Calculated properties

According to r²SCAN+rVV10, AuSO4 (No. 2) (calculated at 300 K) has a frequency at which the normalised accumulated lattice thermal conductivity reaches 50% of 39 cm-1.

According to r²SCAN+rVV10, C6H10O6 (No. 5) has an elastic modulus c44 of 4.8 GPa, an elastic modulus c55 of 4.3 GPa, an elastic modulus c66 of 7.8 GPa, an elastic modulus c15 of -2.8 GPa, an elastic modulus c25 of 0.4 GPa and an elastic modulus c35 of 2.2 GPa.

According to r²SCAN+rVV10, ZrEuSb2 (No. 166) has a N(E_F) with SOC of 0.62 per eV per atom.

At the PBEsol+DMFT level, InCu3AuCo (No. 156) (fixed PdAuCu3In cell) shows a largest long-lived d-shell local moment in the paramagnetic state of 1.710 μB and a largest equal-time local magnetic moment of any d shell of 1.881 μB.

According to r2SCAN, LaInGaSn (Pmmm) has an ε_1 at 633 nm of -20 and an imaginary part of the relative permittivity at 633 nm of 24.

According to r²SCAN+U, GaCoYbO4 (No. 160) has an energy above hull (E_hull) of 20 meV per atom, a density of 7.21 g/cc and a DFT+SOC formation energy of -2.423 eV atom⁻¹.

According to B3LYP, CN (No. 58) (+1% axial strain in the [010] direction) has a lowest q = 0 optical phonon frequency ν_opt (minus sign if imaginary) of 292.8 cm-1.

According to r2SCAN, Sc4Pd2Ag (R-3m) has a mean net atomic charge of Sc from Bader analysis of 1.49 e, a mean net atomic charge of Pd from Bader analysis of -2.34 e and a mean net atomic charge of Ag from Bader analysis of -1.29 e.

According to r2SCAN, Cu2LuSi2 (No. 139) has an rms thermal displacement of Lu atoms parallel to c at 298 K of 0.081 angstrom, a root mean square atomic displacement (Lu, ⊥ c, 298 K) of 0.069 angstrom, an rms thermal displacement of Cu atoms parallel to c at 298 K of 0.080 angstrom, a root mean square atomic displacement (Cu, ⊥ c, 298 K) of 0.081 angstrom, an rms thermal displacement of Si atoms parallel to c at 298 K of 0.069 angstrom and a root mean square atomic displacement (Si, ⊥ c, 298 K) of 0.073 angstrom.

According to r2SCAN, Ga2NSb (No. 26) (at 8 GPa) has a unit-cell edge length a of 3.590 angstrom, a unit cell dimension b of 6.433 angstrom, a c lattice constant of 6.013 angstrom, a density of 6.582 g/cc, an avg. NN distance r_NN of 2.113 angstrom and a shortest center-to-vertex distance in the N coordination polyhedron of 1.940 angstrom.

At the LDA level, MnIr3 (Pm-3m) shows a lowest q = 0 optical phonon frequency ν_opt (minus sign if imaginary) of 124.4 cm-1.

According to r2SCAN, PtIrW2 (No. 139) has an E_f of -0.2 eV atom⁻¹.